DFT results

In(101) deposited on CsPbCl3(100) was studied in r2SCAN+rVV10 (remark: this method failed a lab check: work of separation), where its work of separation W_sep equals 0.360 J m-2.
hexagonal C(0001) deposited on ZnSnSb2(101) was studied in r2SCAN+rVV10 (remark: this method failed a lab check: work of separation), where its work of separation W_sep equals 0.151 J m-2.
the interface between Ba(110) and rock salt-type KCl(001) was studied in r2SCAN+rVV10 (remark: this method failed a lab check: a work of adhesion's change between two substrates), where its work of separation W_sep equals 0.24 J m-2, its work of adhesion (limited to the metal's work of cohesion) equals 0.24 J m-2 and its Young's contact angle equals 114 °.
tetragonal YSi2(001) deposited on CaF2(110), lattice match 2 was studied in r2SCAN+rVV10 (remark: this method failed a lab check: work of separation), where its work of separation W_sep equals 0.458 J m-2.
NaCl(100) deposited on Ge(100) was studied in r2SCAN+rVV10, where its work of separation W_sep equals 0.37 J m-2, its d_min (film–substrate) equals 2.91 Å and its interface dipole equals -1.59 eV.
Within r2SCAN+rVV10, the interface between Sr(001) and C-terminated tungsten carbide-type WC(0001) is found to have a work of separation W_sep of 3.08 J m-2, a work of adhesion (limited to the metal's work of cohesion) of 0.84 J m-2, a Young's contact angle of 0 ° and a separation between the metal and substrate slabs of 1.85 Å.
Within r2SCAN+rVV10, NdN(100) deposited on Lu2WO6(101) is found to have a work of separation W_sep of 1.58 J m-2, a d_min (film–substrate) of 1.94 Å and an interface dipole of -1.82 eV.
the interface between Cu(111) and baryte-type BaSO4(001) was studied in r2SCAN+rVV10 (remark: this method failed a lab check: a work of adhesion's change between two substrates), where its work of separation W_sep equals 0.44 J m-2, its work of adhesion (limited to the metal's work of cohesion) equals 0.44 J m-2 and its Young's contact angle equals 140 °.